Calculated properties

The (0001) face of PdTe8Ti4 (P-3m1, No. 164) (slab: large) was studied in BEEF-vdW, on RPBE's structures, where its adsorption energy of Cl by BEEF-vdW equals -0.11 eV.

C2H2N2O (Pnma, No. 62) (at 2 gigapascals) was studied in r2SCAN+D3(BJ)-ATM, where its volume equals 9.7 Å³ per atom.

Within r2SCAN + SOC, Na3O6TlY2 (C2/m, No. 12) is found to have a valence spin splitting of 0.00 meV, a valence spin splitting coefficient α of 0.00 eV Å, a conduction spin splitting of 0.00 meV and a conduction spin splitting coefficient α of 0.00 eV Å.

(NH4)2CO3·H2O (Pnma, No. 62) was studied in r2SCAN+rVV10, where its calculated band gap equals 4.70 eV.